Computed values

formula	space group	system	functional	result
Cl8Co2KTl3	P-3m1	-	r2SCAN+U+rVV10	modulus of the Co atomic spin moment with SO coupling 2.57 μ_B
Ba2InPt6Si	C2/m	-	r²SCAN	ε2^inter(3 eV) 13; ε2^inter(5 eV) 4.8
AgCo2Ni3	P4/mmm	(001) in-plane biaxial strain of -0.75%	HSE06	N(E) within ~0.2 eV of EF 0.364 states/eV per atom; spin polarisation near the Fermi level -39.24 %; maximum site-projected spin moment 2.145 μ_B; ⟨σ∥⟩ (tension positive) -5.216 GPa
AgCaO6Se2	C2/c	-	r²SCAN	me* at 14° from c 8.8 m0; b-axis electron effective mass 17 m0; effective electron mass at 14° to the a* axis 32 m0